First-principles data

DFT (r2SCAN) gives In3Rh4Ta (#123) a shear modulus of 64.1 GPa, an elastic modulus of 171 GPa, a Poisson's ratio (μ) of 0.33, a density of 11.9 g/cc, a K of 170 GPa and an elastic anisotropy index Aᵁ of 0.44.